CaO4Rh2 [Pnma, No. 62] by HSE06 → total magnetic moment 0.00 μB per formula unit
FeScSi2 [Pbam, No. 55] by r²SCAN → total magnetic moment 0.00 μB per formula unit
Tm2NiGe6 [Amm2] by r²SCAN (remark: 4f moments left out) → total magnetic moment 0.00 μB per formula unit
Ba2AgGe [Amm2] by r²SCAN (remark: the magnetic order is undecided) → total magnetic moment 0.62 μB per formula unit
Cu3S3Sb [P2_13, No. 198] by r2SCAN+rVV10 → total magnetic moment 0.00 μB per formula unit
HoNi2B2C (holmium nickel borocarbide) [I4/mmm, No. 139] by PBEsol+SOC (remark: another spin order may be lower) → total magnetic moment 3.48 μB per formula unit
FeMn5Ni8Pt2 [P-1, No. 2] by HSEsol (remark: another spin order may be lower) → total magnetic moment 29.53 μB per formula unit
CoGe2O7Y [Cmme, No. 67] by PBE+U → total magnetic moment 0.00 μB per formula unit
CoCrO4 (cobalt(II) chromate) [Cmcm, No. 63] by HSE06 (remark: other calculations of this phase find no net moment) → total magnetic moment 3.0 μB per formula unit
Cs2SnF6 (cesium hexafluorostannate) [P-3m1, No. 164] by r²SCAN → total magnetic moment 0.00 μB per formula unit
BaCo(TeO3)2 [P21] by r2SCAN+U → total magnetic moment 0.00 μB per formula unit
AlRu2 [P-3m1, No. 164] by HSE06 (remark: not the ground state) → total magnetic moment 1.04 μB per formula unit
Ho5O5Br3Cl2 [P4/n] by r²SCAN (remark: 4f moments left out) → total magnetic moment 0.00 μB per formula unit
MnNiS2 [P6_3/mmc, No. 194] by r2SCAN+rVV10 → total magnetic moment 0.00 μB per formula unit
Ca4CdO5 [I4/m, No. 87] by r2SCAN+rVV10 → total magnetic moment 0.00 μB per formula unit
CrO(OH) (chromium oxide hydroxide) [P4_1, No. 76] by r2SCAN+rVV10 → total magnetic moment 0.00 μB per formula unit
BaFeO4 (barium ferrate) [I4_1/a, No. 88] by r²SCAN → total magnetic moment 0.00 μB per formula unit
BN4PZn2 [Pc, No. 7] by r²SCAN → total magnetic moment 0.00 μB per formula unit
Co2B [P63/mmc] by SCAN (remark: another spin order may be lower) → total magnetic moment 2.45 μB per formula unit
LuCu4Ag [F-43m] by LDA → total magnetic moment 0.00 μB per formula unit
rocksalt scandium bismuthide [Fm-3m, No. 225] by r2SCAN+rVV10 → total magnetic moment 0.00 μB per formula unit
OsSi2 (osmium disilicide) [C2/m, No. 12] by r²SCAN → total magnetic moment 0.00 μB per formula unit
Cs2KNbSn5 [Cmcm, No. 63] by PBE → total magnetic moment 0.00 μB per formula unit
GaN4PRa2 [I-4, No. 82] by r²SCAN → total magnetic moment 0.00 μB per formula unit